Formula, Symmetry, Method, Result
Ca2MnV2O8·2H2O, P-1, r2SCAN+U, hole mass m_h at 8 degrees from [1−10] 2.5 m_0; hole mass m_h at 15 degrees from [110] 7.3 m_0; hole mass 11° off the c-axis 22 m_0
BiSeAt, P3m1, r2SCAN+rVV10, valence-band hole effective mass within the ab plane 0.63 m_0; hole effective mass along c 1.1 m_0
wurtzite-stannite Ag2ZnGeS4, -, r2SCAN, hole effective mass along [100] 0.40 m_0; hole effective mass along c 2.5 m_0; effective hole mass parallel to b 3.2 m_0
NbSeCl, R3m, r2SCAN+rVV10, valence-band hole effective mass within the ab plane 1.2 m_0; hole effective mass along c 1.1 m_0